Simulation summary

DFT-r2SCAN predicts that NbCu3TeSe3 (space group #160) (at 600 K) has a frequency at 50% cumulative lattice thermal conductivity of 34 1/cm and a frequency at 90% cumulative lattice thermal conductivity of 68 1/cm.

r2SCAN+U predicts that MnLaBaO4 (space group #62) has a C44 of 65.9 GPa, a C55 of 58.4 GPa and a C66 of 55.6 GPa.

DFT-HSE06 predicts that Rb2AcPuO6 (space group Fm-3m) has a calculated direct gap E_g^dir of 3.20 eV.

r2SCAN+rVV10 gives PtK2CsO2 (space group #58) a cesium electric field gradient (V_zz) of 16.6 ×10²¹ V/m², a Cs quadrupolar asymmetry parameter η_Q of 0.24, an absolute value of eQV_zz/h at the cesium nucleus of 1.38 MHz, a highest-frequency Cs NQR line of 0.293 MHz, a potassium electric field gradient (V_zz) of 3.59 ×10²¹ V/m² and a K quadrupolar asymmetry parameter η_Q of 0.24.

r2SCAN+rVV10 predicts that SnBa3P3 (space group #14) (at 300 K) has a grain-interior phonon thermal conductivity parallel to a at 100 nm grain size of 0.58 W m-1 K-1, a lattice thermal conductivity along the b axis within a single 100 nm grain of 0.56 W m-1 K-1 and a κ_L along c in a single 100 nm grain of 0.73 W m-1 K-1.

r2SCAN+rVV10 predicts that PtNbTe5 (space group #63) has a 5p orbital population per Te atom (occupied states) of 4.1 and a centroid of the occupied Te 5p PDOS (E_F = 0) of -3.14 eV.

DFT-r2SCAN gives Ba3ZnNb2O9 (barium zinc niobate) (space group #164) a maximum phonon frequency of 800 1/cm, a highest LO phonon frequency at Γ of 787 1/cm, a mean vibrational frequency of 296 1/cm, a Debye temperature from the first moment of the phonon density of states of 567 K, a maximum phonon gap width Δω_max of 76 1/cm and a vibrational energy at 0 K of 55.0 meV atom⁻¹.

DFT-r2SCAN gives Co4MgP2 (space group #136) a bulk modulus of 177 GPa.

DFT-r2SCAN gives In4RaSe7 (space group #31) an average volume per atom of 31.0 Å^3/atom.

DFT-r2SCAN predicts that Cu2Mg3Sc2 (space group #65) has a spectral extent of optical hyperbolicity of 0.00 eV and a mean imaginary part of the interband dielectric function from 800 to 2500 nm of 56.

DFT-HSE06 gives Y2Rh2Cu (space group Immm) a frequency of the lowest Γ-point optical mode (negative values denote imaginary frequencies) of 102.8 1/cm.

DFT-r2SCAN gives SnIn (space group #123) a 5s orbital population per In atom (occupied states) of 1.4, a centroid of the occupied In 5s PDOS (E_F = 0) of -4.44 eV, a 5p orbital population per In atom (occupied states) of 1.7, a centroid of the occupied In 5p PDOS (E_F = 0) of -3.83 eV, a 5s orbital population per Sn atom (occupied states) of 1.6 and a centroid of the occupied Sn 5s PDOS (E_F = 0) of -6.52 eV.

r2SCAN+rVV10 with HSE06 band edges gives antisite Se on the Cd sublattice (Se_Cd) in Cd2SeS (space group #115) (in the growth that favours it most) (remark: further charges may be stable) a defect formation energy at mid-gap of 1.60 eV.

r2SCAN+SOC gives a neutral vacancy on the Ta sublattice (V_Ta) (11-fold site) in RuTaB (space group #51) (36-atom cell) a DOS within ~0.4 eV of E_F of 0.327 states/eV per atom.

DFT-PBEsol predicts that Ag2HgI4 (space group P-42m) has a heat of formation of -0.42 eV per atom.

r2SCAN+rVV10 gives CsBiHg2Br8 (space group P-1) an absolute value of eQV_zz/h at the bismuth nucleus of 133 MHz and a highest-frequency Bi NQR line of 21.8 MHz.